{"formula": "YPdHgGe2", "sg": "#119", "xc": "DFT-PBEsol", "volume of the unit cell (10 atoms) [Å³]": 192.6, "volume per atom [Å³]": 19.26}